DFT results

Sc6GeS4 in Cmcm | r²SCAN | dNN(Sc–S): 2.49 Å | dNN(Sc–Ge): 2.71 Å
magnesium cyanamide in I-42d | r²SCAN | dNN(C–N): 1.22 Å | dNN(Mg–N): 2.04 Å
Rb2Cu2ThSe4 in C2/m | r2SCAN+rVV10 | dNN(Cu–Se): 2.47 Å | dNN(Th–Se): 2.90 Å | dNN(Rb–Se): 3.38 Å
Cs2MnSiSe4 in Fddd | r2SCAN+rVV10 | dNN(Si–Se): 2.29 Å | dNN(Mn–Se): 2.51 Å | dNN(Cs–Se): 3.63 Å
C13H11Cl2NO2S in P-1 | r2SCAN+rVV10 | dNN(H–N): 1.02 Å | dNN(C–H): 1.08 Å | shortest C–C bond length: 1.38 Å | dNN(O–S): 1.43 Å | dNN(C–Cl): 1.73 Å
CaPbZn2F8 in I-4 | r²SCAN | dNN(Zn–F): 1.92 Å | dNN(Ca–F): 2.35 Å | dNN(Pb–F): 2.49 Å
silver aluminum selenide in P42/m | r2SCAN+rVV10 | dNN(Al–Se): 2.41 Å | dNN(Ag–Se): 2.50 Å
K3PmDy2S6 in C2/m | r2SCAN+rVV10 | dNN(Dy–S): 2.76 Å | dNN(Pm–S): 2.82 Å | dNN(K–S): 3.14 Å
Ca2MgIr2 in C2/c | r²SCAN | shortest Ir–Ir bond length: 2.51 Å | dNN(Mg–Ir): 2.63 Å | dNN(Ca–Ir): 3.02 Å
IrI2Br in C2/m | r2SCAN+rVV10 | dNN(Ir–Br): 2.53 Å | dNN(Ir–I): 2.64 Å
Tl2Pb2Te3 in C2/m | r2SCAN+rVV10 | dNN(Pb–Te): 2.99 Å | dNN(Tl–Te): 3.19 Å
InGa2Al2 in P4/mbm | r²SCAN | dNN(Ga–Al): 2.76 Å | shortest In–In bond length: 2.91 Å
C7H12O4 in C2 | r2SCAN+rVV10 | dNN(H–O): 0.98 Å | dNN(C–H): 1.09 Å | dNN(C–O): 1.22 Å
ZnS in P3m1 | r²SCAN | dNN(Zn–S): 2.33 Å
La4Si7 in C2221 | r²SCAN | shortest Si–Si bond length: 2.35 Å | dNN(La–Si): 3.11 Å
La2NiPd3Al4 in P-4m2 | r²SCAN | dNN(Ni–Al): 2.47 Å | dNN(Pd–Al): 2.47 Å | dNN(La–Ni): 3.26 Å